Calculated properties

## rhombohedral ZnMn₄O₈ [No. 166]
r²SCAN+U results
computed band gap: 0.29 eV